Simulation summary

1. Ca3HfN6Zr2 (space group C2/m, monoclinic): PET-OMat-S (machine-learned potential) volume of the unit cell 319.9 Å³, number of atoms in the cell 24, volume per atom 13.33 Å³